demicheleite-(Br) (BiSBr) [Pnma, #62] was studied in r²SCAN+rVV10, where its density-of-states mass of the electrons equals 1.41 mₑ, its electron mass in the lightest direction equals 0.27 mₑ, its electron mass in the heaviest direction equals 1.40 mₑ, its electrons' distance to the next band at their edge equals 0.32 eV, its density-of-states mass of the holes equals 2.45 mₑ and its hole mass in the lightest direction equals 1.06 mₑ.

rutile GeO2 [P42/mnm] was studied in r2SCAN, where its density-of-states mass of the electrons equals 0.27 mₑ, its electron mass in the lightest direction equals 0.23 mₑ, its electron mass in the heaviest direction equals 0.30 mₑ, its electrons' distance to the next band at their edge equals 4.17 eV, its density-of-states mass of the holes equals 1.37 mₑ and its hole mass in the lightest direction equals 1.23 mₑ.